DFT results

| Formula | Symmetry | Theory | Result |
|---|---|---|---|
| monoclinic Y₄PdGa intermetallic | #15 | DFT-r2SCAN | electrons per atom (filled shells, Ga 4p) 2.6; band centre from the Fermi level (filled shells, Ga 4p) -1.56 eV |
| tetragonal LiFeGaF₆ (lithium iron gallium fluoride) | #102 | r²SCAN+U | electrons per atom (filled shells, F 2p) 5.7; band centre from the valence band top (filled shells, F 2p) -5.23 eV |
| tetragonal Ti₉ZnBi₂ intermetallic | #123 | DFT-r2SCAN | electrons per atom (filled shells, Ti 3d) 3.0; band centre from the Fermi level (filled shells, Ti 3d) -1.28 eV; electrons per atom (filled shells, Zn 3d) 9.9; band centre from the Fermi level (filled shells, Zn 3d) -7.02 eV; electrons per atom (filled shells, Bi 6s) 1.6; band centre from the Fermi level (filled shells, Bi 6s) -12.21 eV |
| orthorhombic Cs₂RbUCl₆ (cesium rubidium uranium chloride) | #59 | r²SCAN+U | electrons per atom (filled shells, Cs 5p) 6.0; band centre from the valence band top (filled shells, Cs 5p) -9.50 eV; electrons per atom (filled shells, Rb 4p) 6.0; band centre from the valence band top (filled shells, Rb 4p) -11.63 eV; electrons per atom (filled shells, U 6d) 1.7; electrons per atom (filled shells, U 5f) 3.2 |